DFT results

Zn3V2O8 (zinc orthovanadate) (space group P4332) by r²SCAN => magnetic moment per formula unit 0.00 μB
MgGa2SiAs4 (space group I-42m) by r²SCAN => net magnetisation 0.00 μB per formula unit
MnRuP4 (space group P2/m) by AM05 (remark: another spin order may be lower) => magnetic moment per formula unit 1.01 μB
Ba2CuB6O12 (space group R-3) by rev-vdW-DF2 (remark: another spin order may be lower) => magnetic moment 1.00 μB per formula unit
Cr2FePtNi2 (space group P4mm) by GGA-PBEsol (remark: another spin order may be lower) => total magnetic moment 3.25 μB per formula unit
Rb2NpF8 (space group I4/mmm) by r²SCAN => net magnetic moment 1.00 μB/formula unit
LaRhSi2 (space group Cmcm) by r²SCAN => magnetic moment 0.00 μB per formula unit
FeMnPtPd2Ni3 (space group Pm) by GGA-PBEsol (remark: another spin order may be lower) => net magnetic moment 9.37 μB per formula unit
L12-ordered Fe3Pt by GGA-PBEsol => magnetic moment 8.34 μB per formula unit
Ta3Mo3N4 (space group P4mm) by r²SCAN => magnetic moment per formula unit 0.00 μB
Mo2Ni3Si (space group P63/mmc) by GGA-PBE => net magnetic moment 0.00 μB per formula unit
AcAgO2 (space group R-3m) by r²SCAN => net magnetisation 0.00 μB per formula unit
Y2FeGa6 (space group Fm-3m) by HSE => net moment per formula unit 2.50 μB
LaGaSe2 (space group R-3m) by r²SCAN => magnetic moment per formula unit 0.00 μB
Ta5Fe4Co (space group P4/mmm) by DFT-LDA (remark: another spin order may be lower) => net magnetic moment 4.45 μB per formula unit
Cs2Mn2Ge2O7 (space group P-31m) by r²SCAN => total spin moment per formula unit 0.00 μB